Simulation summary

According to PBEsol+DMFT at 600 K with a fixed double counting, paramagnetic, CsNiO₂ (No. 64) (double counting: fixed, bands: pbesol, kelvin: 600) has a paramagnetic DMFT band gap of 0.0 eV, a largest long-lived local moment along one axis in paramagnetic DMFT of 1.07 μ_B and a largest single-axis instantaneous local moment from dynamical mean-field theory of 1.63 μ_B.